Calculated properties

crystal & space group & theory & result \\
\hline
chalcopyrite silver thioaluminate & - & DFT-r2SCAN & cell volume V 338.6 Å³; number of formula units Z 4; volume per atom 21.16 Å³ \\
AgCl & F-43m & r²SCAN+rVV10 & cell volume V 209.3 Å³; number of formula units Z 4 \\
Zn$_{3}$Se$_{2}$Te & #44 & DFT-HSE06 & cell volume V 300.1 Å³; number of atoms in the cell 12 \\
In$_{2}$AlGa$_{5}$B$_{2}$P$_{10}$ & #8 & PET-OMat-S (machine-learned potential) & cell volume V 800.9 Å³; number of atoms in the cell 40 \\
MnGaSb$_{2}$O$_{6}$ & #1 & r²SCAN+rVV10 & cell volume V 147.3 Å³; number of formula units Z 1 \\
nickel monogermanide & #194 & DFT-r2SCAN & cell volume V (4 atoms) 55.02 Å³; volume per atom 13.76 Å³ \\
Nb$_{3}$Cu$_{2}$ intermetallic & #139 & DFT-r2SCAN & cell volume V 156.5 Å³; number of formula units Z 2; volume per atom 15.65 Å³ \\
W$_{4}$Ti intermetallic & #87 & PET-OMAD-S (machine-learned potential) & cell volume V (10 atoms) 156.2 Å³ \\
hafnium zirconium selenide (Hf$_{2}$ZrSe$_{6}$) & #148 & r²SCAN+D3(BJ) & cell volume V (hexagonal axes) 681.0 Å³; number of atoms in the cell 27 \\
ytterbium orthoborate & #167 & DFT-PBEsol & cell volume V (hexagonal axes, 30 atoms) 333.4 Å³; volume per atom 11.11 Å³ \\
Rh & Fm-3m & DFT-PBEsol & cell volume V 54.00 Å³; number of atoms in the cell 4 \\
calcium copper iridium oxide (Ca$_{3}$CuIrO$_{6}$) & #15 & DFT-r2SCAN & cell volume V 539.9 Å³; number of formula units Z 4; volume per atom 12.27 Å³ \\
BaMgHg$_{2}$Al$_{2}$ intermetallic & #164 & SCAN & cell volume V 145.4 Å³; number of formula units Z 1; volume per atom 24.23 Å³ \\
Sr$_{2}$ZnO$_{2}$ClBr & #107 & DFT-PBEsol & cell volume V (Z = 2) 260.1 Å³ \\
Pb$_{4}$CdS$_{3}$Se$_{2}$ & #160 & DFT-r2SCAN & cell volume V (hexagonal axes, 30 atoms) 791.3 Å³; volume per atom 26.38 Å³ \\
BaZnS2 & Pnma & r²SCAN+rVV10 & cell volume V (Z = 4) 411.5 Å³; volume per atom 25.72 Å³ \\
Li3Lu2ScTe6 & P-31m & AM05 & cell volume V 315.7 Å³; number of formula units Z 1 \\
Sn4ZrS9Te & P3m1 & BEEF-vdW & cell volume V (Z = 1) 394.6 Å³ \\
WMo intermetallic & #65 & DFT-r2SCAN & cell volume V (12 atoms) 189.4 Å³ \\
cesium indium bromide (Cs$_{5}$InBr$_{6}$) & #12 & r²SCAN+rVV10 & cell volume V 1077 Å³; number of formula units Z 2; volume per atom 44.88 Å³ \\
Ta$_{2}$W$_{2}$Cu intermetallic & #139 & DFT-r2SCAN & cell volume V (Z = 2) 159.3 Å³ \\
yttrium scandium phosphide (YScP) & #139 & DFT-HSE06 & cell volume V 250.4 Å³; number of formula units Z 4 \\
dysprosium chromium oxide (Dy$_{3}$CrO$_{6}$) & #148 & DFT-r2SCAN & cell volume V (hexagonal axes, Z = 6) 802.2 Å³; volume per atom 13.37 Å³ \\
TiVGeSi$_{3}$ & #5 & DFT-PBE & cell volume V 167.9 Å³; number of formula units Z 2 \\
TaRhAuZn intermetallic & #119 & PET-OMat-S (machine-learned potential) & cell volume V (8 atoms) 126.0 Å³; volume per atom 15.75 Å³ \\
palladium vanadium oxide (PdV$_{2}$O$_{6}$) & #12 & MACE-MPA-0 (machine-learned potential) & cell volume V (18 atoms) 301.0 Å³ \\
scandium tungsten boride (Sc$_{2}$WB$_{6}$) & #191 & DFT-r2SCAN & cell volume V (9 atoms) 83.52 Å³ \\
LaIr3 & R-3m & BLYP & cell volume V (hexagonal axes, Z = 9) 715.0 Å³ \\
Dy$_{3}$Ni$_{6}$Ga$_{2}$ intermetallic & #229 & DFT-r2SCAN & cell volume V 685.1 Å³; number of formula units Z 4; volume per atom 15.57 Å³ \\
Cu2MnIn & Fm-3m & DFT-r2SCAN & cell volume V 235.0 Å³; number of formula units Z 4 \\
MgRhPtIn intermetallic & #216 & DFT-r2SCAN & cell volume V (Z = 4) 256.5 Å³ \\
RhSn$_{2}$ intermetallic & #225 & MACE-MPA-0 (machine-learned potential) & cell volume V (12 atoms) 260.4 Å³ \\